Simulation summary

With GFN1-xTB (tight binding), we obtain for trigonal gallium indium nitride GaIn₅N₆ (P3m1, #156) a volume of the unit cell (Z = 1) of 198.6 Å³.
With MACE-MPA-0 (machine-learned potential), we obtain for monoclinic copper cadmium gallium selenide CuCd₂GaSe₄ (Cm, #8) a volume of the unit cell (Z = 2) of 422.8 Å³ and a volume per atom of 26.43 Å³.
Calculations on cuprite (Cu₂O) with DFT (LDA) yield a volume of the unit cell (6 atoms) of 73.28 Å³.
Calculations on NiAuCu3In (P-6m2) with TM yield a volume of the unit cell (Z = 1) of 82.56 Å³.
Calculations on tetragonal calcium ruthenium boride CaRuB (P4/nmm, #129) with r2SCAN+SOC yield a volume of the unit cell (Z = 2) of 128.1 Å³ and a volume per atom of 21.35 Å³.
Calculations on rhombohedral zirconium titanium nitride ZrTiN₂ (R3̄m, #166) with PET-OMat-S (machine-learned potential) yield a volume of the unit cell (hexagonal axes) of 130.8 Å³, a number of formula units Z of 3 and a volume per atom of 10.90 Å³.
Calculations on tetragonal cesium potassium magnesium selenide CsKMgSe₂ (P4̄m2, #115) with DFT (r2SCAN) yield a volume of the unit cell (Z = 1) of 171.3 Å³.
Calculations on monoclinic tantalum niobium oxide TaNbO₄ (C2/m, #12) with DFT (r2SCAN) yield a volume of the unit cell of 325.2 Å³ and a number of formula units Z of 4.
With MACE-MPA-0 (machine-learned potential), we obtain for tetragonal calcium iridium silver nitride Ca₂IrAgN (P4/mmm, #123) a volume of the unit cell (5 atoms) of 97.93 Å³.
With vdW-DF2, we obtain for tetragonal SnPbSeTe (P4/mmm, #123) a volume of the unit cell of 143.7 Å³ and a number of atoms in the cell of 4.
With DFT (r2SCAN), we obtain for trigonal cadmium mercury selenide CdHgSe₂ (P3m1, #156) a volume of the unit cell of 117.3 Å³, a number of formula units Z of 1 and a volume per atom of 29.33 Å³.
Calculations on MgCd4Te5 (I-4m2) with DFT-PBEsol yield a volume of the unit cell (20 atoms) of 681.0 Å³.